ScₓY₁₋ₓVO₄ (x = 0.75) (I4₁/amd), random-alloy phase / r²SCAN / volume 12.1 Å³ per atom
Co3NiAl4 (P4/mmm) / r²SCAN / interband ε2 (3 eV) 9.3 / interband ε2 (5 eV) 10
tetragonal Y₂CoNi₄Si₃ (P-4m2), uniaxially strained by +2% along [100] / PBEsol+DMFT / largest lasting moment of a d shell in the paramagnet 1.250 μB / largest instantaneous moment of a d shell 1.722 μB / mass enhancement of the quasiparticles 2.763
triclinic MgIn₂VO₆ (P1) / r2SCAN+U / rms displacement at 298 K (Mg, a) 0.070 Å / rms displacement at 298 K (Mg, b) 0.072 Å / rms displacement at 298 K (Mg, c) 0.075 Å / rms displacement at 298 K (In, a) 0.063 Å / rms displacement at 298 K (In, b) 0.065 Å / rms displacement at 298 K (In, c) 0.069 Å
monoclinic Be₂(AsO₄)(OH)·2H₂O (P2₁/c) / r²SCAN / r2SCAN gap without the coupling 5.44 eV
trigonal Sn₂Sb₂Te₄S (P-3m1), conduction electrons / HSE06 + SOC / Seebeck coefficient at 600 K (doping 1e+18 per cm³) -99 μV/K / Seebeck coefficient at 600 K (doping 1e+19 per cm³) -214 μV/K / Seebeck coefficient at 600 K (doping 1e+20 per cm³) -156 μV/K
RbCu2HfCl8 (P-1) / r2SCAN+rVV10 / mean electron mass 15.00 electron masses
trigonal BeCd₅Se₂Te₄ (P3m1) / r²SCAN (remark: doubtful) / lattice thermal conductivity along the c axis at 300 K 2.724 W/(m K)
monoclinic ScGaAl₂N₄ (Cm) / GGA-PBEsol / bulk modulus 179 GPa
tetragonal V₂CoOs (P4/mmm) / OFR2 (remark: doubtful: it includes the strain energy of another functional's geometry) / energy of mixing from VCo and VOs in the Pm-3m structure -32.50 meV/atom
orthorhombic GeS (Ama2), point defect Hᵢ / a hydrogen-like model (on r2SCAN+rVV10's band mass) (remark: a hydrogen-like estimate) / defect's donor level, below the conduction-band bottom 0.01 eV / defect's deepest level, from the nearer band edge 0.01 eV
Cu2RhO2(SeO4) (C2/c) / r2SCAN+U / mean Bader basin volume (Cu) 11.5 Å³ / mean Bader basin volume (Rh) 11.1 Å³ / mean Bader basin volume (Se) 8.4 Å³ / mean Bader basin volume (O) 11.4 Å³
orthorhombic BaZn₂Si₂O₇ (Cmcm) / r²SCAN / energy above hull 0.0 meV/atom / cohesive energy 5.53 eV/atom / density 4.31 g/cm³
YB2C (Pbam), (201) surface, ending in B over B and Y / r²SCAN / surface energy 1.68 J/m²
monoclinic KSnBrF₂ (P2₁/m) / r2SCAN+rVV10 / electrons per atom (filled shells, K 3p) 6.0 / band centre from the valence band top (filled shells, K 3p) -12.06 eV / electrons per atom (filled shells, Sn 5s) 1.7 / band centre from the valence band top (filled shells, Sn 5s) -3.72 eV / electrons per atom (filled shells, Sn 5p) 1.0 / band centre from the valence band top (filled shells, Sn 5p) -3.20 eV
amorphous La₀.₆Si₀.₄O₁.₄₆N₀.₁₆/GaN stack / r2SCAN with hybrid band edges (remark: a learned potential made the glass; this method failed a lab check: barrier for electrons) / electron barrier 2.17 eV